Within PBEsol, Li2ScBS4 (I-4) is found to have a unit-cell volume of 298.1 Å³, a number of atoms in the cell of 16 and a volume per atom of 18.63 Å³.
tetragonal PdAu4 (I4/m, No. 87) was studied in PET-OMAD-S (machine-learned potential), where its unit-cell volume (Z = 2) equals 163.8 Å³ and its volume per atom equals 16.38 Å³.
monoclinic Ca4Zn2Ni3Ru (Cm, No. 8) was studied in HISS, where its unit-cell volume (Z = 2) equals 388.6 Å³.
hexagonal ScAl2Sb3 (P-6m2, No. 187) was studied in PBEsol, where its unit-cell volume (Z = 1) equals 142.0 Å³.
Within r2SCAN+rVV10, hexagonal TlScS2 (P63/mmc, No. 194) is found to have a unit-cell volume of 182.4 Å³ and a number of formula units Z of 2.
orthorhombic Sc2TeS2 (Immm, No. 71) was studied in r2SCAN+rVV10, where its unit-cell volume (10 atoms) equals 248.2 Å³.
orthorhombic TiGe2O6 (C222, No. 21) was studied in PET-OMat-S (machine-learned potential), where its unit-cell volume equals 326.2 Å³, its number of formula units Z equals 2 and its volume per atom equals 18.12 Å³.
hexagonal CaCu2Al3 (P6/mmm, No. 191) was studied in r²SCAN, where its unit-cell volume equals 101.6 Å³ and its number of atoms in the cell equals 6.
Within r²SCAN, monoclinic CoNi3Si4 (P21/m, No. 11) is found to have a unit-cell volume (Z = 2) of 188.8 Å³.
monoclinic HfSn2S6 (C2/m, No. 12) was studied in PET-OMat-S+D3(BJ) (machine-learned potential), where its unit-cell volume (Z = 2) equals 402.7 Å³ and its volume per atom equals 22.37 Å³.
hexagonal MoSSe (P-6m2, No. 187) was studied in GFN1-xTB (tight binding) (remark: doubtful: it relaxed to a cell whose proportions differ from the given one's by over 8%), where its unit-cell volume equals 113.9 Å³ and its number of atoms in the cell equals 6.
Within r²SCAN, RuPtGaGe (F-43m) is found to have a unit-cell volume (Z = 4) of 229.6 Å³ and a volume per atom of 14.35 Å³.
Within r²SCAN, monoclinic CrCu11 (P2/c, No. 13) is found to have a unit-cell volume of 280.3 Å³ and a number of formula units Z of 2.
Within r²SCAN, orthorhombic Ag2HgGeO4 (Fmm2, No. 42) is found to have a unit-cell volume (32 atoms) of 486.7 Å³.
Within PBEsol, K2NiF4-type Ca2SiO4 is found to have a unit-cell volume (14 atoms) of 147.2 Å³.
monoclinic VSBr (P21/m, No. 11) was studied in r2SCAN+rVV10, where its unit-cell volume equals 132.0 Å³ and its number of formula units Z equals 2.
Within r²SCAN, orthorhombic Sr2PdO3 (Immm, No. 71) is found to have a unit-cell volume of 181.8 Å³ and a number of formula units Z of 2.
Within HSE06, famatinite Cu3SbS4 is found to have a unit-cell volume of 315.2 Å³ and a number of formula units Z of 2.
manganosite (MnO) was studied in PBE (remark: not the ground state), where its unit-cell volume equals 87.75 Å³ and its number of formula units Z equals 4.
rhombohedral BaMgAu2 (R-3m, No. 166) was studied in LDA, where its unit-cell volume (hexagonal axes, Z = 3) equals 303.5 Å³.
Within MS-B86bl, NaCl-type MgSe is found to have a unit-cell volume (8 atoms) of 167.2 Å³.
rhombohedral La3Mn2Sb3O14 (R-3m, No. 166) was studied in HSE06, where its unit-cell volume (hexagonal axes) equals 877.1 Å³ and its number of formula units Z equals 3.
Within r²SCAN, orthorhombic Th2Tc2Ga (Immm, No. 71) is found to have a unit-cell volume (Z = 2) of 220.4 Å³.
tetragonal Re4RuAl3 (P4/mmm, No. 123) was studied in PBEsol, where its unit-cell volume equals 111.3 Å³ and its number of formula units Z equals 1.